DFT results

## Rb3CeBi2Se6 [C2/m]
r2SCAN+rVV10 results
electron effective mass: 0.94 m_0